r2SCAN gives PbLaY3Ge3O13 (P63) a bulk modulus of 127 GPa. HSE06 gives Ag₁₆PtTa₁₅O₄₈ (R3̄, no. 148) a theoretical energy gap of 0.33 eV. r2SCAN gives the A15 Mo₃Os (111) surface (Pm3̄n, no. 223) a surface energy γ of 3.24 J m⁻². r2SCAN + spin-orbit coupling gives electrons in Y2Ti2O7 (C2/m) (remark: The electrons are so heavy that they may hop rather than move in bands, which the calculation assumes) a Seebeck coefficient S at room temperature and doping concentration 1e+18 cm⁻³ of -814 uV/K, a Seebeck coefficient S at room temperature and doping concentration 1e+19 cm⁻³ of -616 uV/K, a Seebeck coefficient S at room temperature and doping concentration 1e+20 cm⁻³ of -417 uV/K and a Seebeck coefficient S at room temperature and doping concentration 1e+21 cm⁻³ of -222 uV/K.